[PET-OMat-S (machine-learned potential)] Mn8Cr (I4/mmm) (remark: without LO-TO splitting): highest zone-center phonon frequency = 276 cm⁻¹
[DFT-r2SCAN] In8AuY2 (P4/mmm), neutral C interstitial, vs. pure elements, 33 atoms/cell: formation energy = 2.03 eV
[r2SCAN+rVV10] Cu(111) on Al2O3(01−12) (corundum structure): spacing = 2.10 Å
[HSE06 + SOC] CaSr3S4 (Cmmm), holes: Seebeck coefficient at 600 K (doping 1e+18 per cm³) = 647 μV/K, Seebeck coefficient at 600 K (doping 1e+19 per cm³) = 450 μV/K, Seebeck coefficient at 600 K (doping 1e+20 per cm³) = 261 μV/K, Seebeck coefficient at 600 K (doping 1e+21 per cm³) = 114 μV/K
[DFT-r2SCAN] hexagonal La2O3 (P-3m1), vacancy of O next to interstitial H: binding energy (positive if they attract) (v_O(+2) + H_i(+1) → v_O–H_i(+3)) = -0.37 eV, binding energy (positive if they attract) (v_O(-2) + H_i(-1) → v_O–H_i(-3)) = 0.18 eV
[r2SCAN+rVV10] InAgGeTe4 (I-4): calculated least direct gap with spin-orbit coupling = 0.80 eV
[DFT-r2SCAN] SbB3O6 (C2): largest shear thickness coupling k2 = 15.7 %, largest clamped film e31f = 0.59 C/m², largest harvesting figure = 3.0 GPa
[DFT-r2SCAN] In4Pd4Sr3 (Immm): mean Bader charge (Sr) = 1.36 e, mean Bader charge (Pd) = -1.08 e, mean Bader charge (In) = 0.06 e
[r2SCAN+rVV10] Pnnm CuSe2(010) with a P63/mmc PdTe(0001) overlayer: work of separation = 0.66 J/m², shortest distance across = 2.50 Å, contact potential = -0.33 eV
[DFT-r2SCAN] CaZn2(PO4)2 (P-1): rms displacement at 298 K (Ca, a) = 0.098 Å, rms displacement at 298 K (Ca, b) = 0.093 Å, rms displacement at 298 K (Ca, c) = 0.084 Å, rms displacement at 298 K (Zn, a) = 0.095 Å, rms displacement at 298 K (Zn, b) = 0.093 Å, rms displacement at 298 K (Zn, c) = 0.097 Å
[BEEF-vdW] half-Heusler TiNiSn (F-43m): isotropic shear modulus = 65.0 GPa, isotropic Young's modulus = 165 GPa, isotropic Poisson's ratio = 0.269, elastic constant C11 = 209 GPa, elastic constant C12 = 73.7 GPa, elastic constant C13 = 73.7 GPa [measured: shear modulus 67.5 GPa (half-Heusler, isotropic polycrystal, printed as c44, RUS), Young's modulus 171.6 GPa (half-Heusler, polycrystal, RUS), Poisson's ratio 0.271 (half-Heusler, polycrystal, hot-pressed)]
[DFT-r2SCAN] CdNaKO2 (C2/c): density = 4.00 g/cm³, energy above competing phases = 1 meV/atom, cohesive energy = 3.06 eV/atom